crystal & space group & system & functional & remark & thermopower at 900 K for a doping level of 1e+18 cm⁻³ [μV K⁻¹] & thermopower at 900 K for a doping level of 1e+19 cm⁻³ [μV K⁻¹] & thermopower at 900 K for a doping level of 1e+20 cm⁻³ [μV K⁻¹] & thermopower at 900 K for a doping level of 1e+21 cm⁻³ [μV K⁻¹] \\
\hline
SrMgCr$_{2}$O$_{8}$ & P-3m1, No. 164 & holes & r2SCAN + spin-orbit coupling & - & 763 & 565 & 368 & 181 \\
Cu2WO4 & P-1 & electrons & HSE06 + spin-orbit coupling & The electrons are so heavy that they may hop rather than move in bands, which the calculation assumes & -793 & -594 & -396 & -197 \\